{"formula": "gamma-SeO2", "sg": "Pmc2_1", "xc": "r2SCAN+rVV10", "incompressibility [GPa]": 31}
{"formula": "B-V2O5", "xc": "r2SCAN+rVV10", "incompressibility [GPa]": 142, "experimental value": "V2O5 (Pmmn): bulk modulus = 50 GPa"}
{"formula": "EuZn2Sb2", "sg": "P-3m1", "xc": "r2SCAN+rVV10", "incompressibility [GPa]": 52}
{"formula": "Ni3AuCu2Sb2", "sg": "Amm2", "xc": "MACE-MPA-0 (machine-learned potential)", "incompressibility [GPa]": 112}